r²SCANh gives chalcopyrite CuBSe2 a volume of the conventional unit cell (Z = 4) of 269.6 Å³ and a volume per atom of 16.85 Å³.

r²SCAN gives BiNbO4 in C2/c a volume of the conventional unit cell of 316.5 Å³ and a number of formula units Z of 4.

r²SCAN+D4 predicts that CsCdCl2Br in P4/mmm has a volume of the conventional unit cell (Z = 1) of 151.9 Å³ and a volume per atom of 30.38 Å³.

PBEsol gives CoAgGe2 in Pmn21 a volume of the conventional unit cell (8 atoms) of 127.1 Å³.

HSEsol predicts that Li8SiSe6 in I-4 has a volume of the conventional unit cell (Z = 2) of 564.3 Å³.

HSE06 gives γ′-Fe4N in Pm-3m a volume of the conventional unit cell (Z = 1) of 55.44 Å³.

LDA gives AgCuAl2 in P2/m a volume of the conventional unit cell (Z = 1) of 57.42 Å³.

r²SCAN gives KPH2S4 in I222 a volume of the conventional unit cell (16 atoms) of 322.4 Å³.